DFT results

[vdW-DF3-opt2] Cu3Au-type Pd₃Sn: cell volume V (Z = 1) = 64.40 Å³, volume per atom = 16.10 Å³
[MACE-MPA-0 (machine-learned potential)] Fe₃PbSn₂ in No. 191 (remark: not the ground state): unit cell volume (Z = 1) = 110.8 Å³
[DFT (PBE)] B2 ScCu in No. 221: unit cell volume = 34.59 Å³, number of atoms in the cell = 2
[DFT (r2SCAN)] Mo₃Mn₃N in No. 227: unit cell volume (112 atoms) = 1434 Å³